Calculated properties

Crystal; Symmetry; Functional; Result
IrGe₂ (iridium germanide); #12; MACE-MPA-0 (machine-learned potential); cell volume (12 atoms) 202.8 Å³
CsLaCdS3; Cmcm; SOGGA; "cell volume (24 atoms) 711.2 Å³; volume per atom 29.63 Å³"